At the PBEsol level, AuMn (space group Pm-3m) (remark: not the ground state) shows a total spin moment of 4.03 μB/formula unit.
According to r2SCAN+D4, AlI2Br (space group C2/m) has a total spin moment of 0.00 μB/formula unit.